Calculated properties

Within linear response in r2SCAN, tetragonal Li-Ti-Nb-Pd compound LiTiNbPd in P4/nmm (spin-orbit: if heavy) is found to have a λ<sub>ep</sub> of 0.55.